Calculated properties

With r²SCAN and HSE06, we obtain for triclinic Gd<sub>2</sub>CuS<sub>2</sub>O<sub>14</sub>Te<sub>2</sub> [P-1] a static ε<sub>r</sub> of 9.4.
With r²SCAN+rVV10, we obtain for triclinic Sn<sub>2</sub>Cd<sub>3</sub>Rb<sub>2</sub>S<sub>8</sub> [P-1] an energy above the hull (EAH) of 64 meV/atom, a cohesive energy of 3.29 eV per atom, a mass density of 4.01 g/cm^3 and a DFT+SOC formation energy of -0.811 eV per atom.
Calculations on the Vac<sub>Hf</sub>–Ti<sub>Hf</sub> center in hafnon (HfSiO<sub>4</sub>) with DFT-HSE06 (remark: Ti_Hf–v_Hf(-4) may not be converged; Ti_Hf–v_Hf(-5) may not be converged) yield a (5−/4−) charge transition level above the VBM of 5.55 eV and a (5−/4−) charge transition level below the CBM of 1.69 eV.
Calculations on orthorhombic Ru<sub>3</sub>Co [Pmmn] with DFT-r2SCAN yield a d ln M/d ln V of 3.40 and a B of 290 GPa.
Calculations on tetragonal GaCoIr<sub>2</sub> [P4/mmm] with DFT-r2SCAN yield a quadrupole asymmetry parameter for cobalt of 0.00, a V<sub>zz</sub>(Ga) of -1.53 ×10²¹ V/m² and a quadrupole asymmetry parameter for gallium of 0.00.
With DFT-r2SCAN, we obtain for La6Ni3Cu [P21/m] a heat of formation of -0.16 eV per atom.
With MACE-MPA-0 (machine-learned potential), we obtain for triclinic Ta<sub>2</sub>BiInO<sub>8</sub> [P-1] (-1.6% biaxial strain in the (001) plane) a lowest zone-center optical phonon frequency (negative if imaginary) of 51.75 cm⁻¹.
With r²SCAN+rVV10, we obtain for triclinic C<sub>30</sub>H<sub>26</sub>CuN<sub>4</sub>O<sub>4</sub> [P-1] an occupation n_2p per C atom of 2.8, an occupied C 2p band centre relative to the VBM of -4.94 eV, an occupation n_2p per O atom of 4.7 and an occupied O 2p band centre relative to the VBM of -3.57 eV.